When Sn3Se2S4 (Cm) is calculated with MACE-MPA-0+D3(BJ) (machine-learned potential), the unit-cell volume (Z = 4) is 838.8 Å³.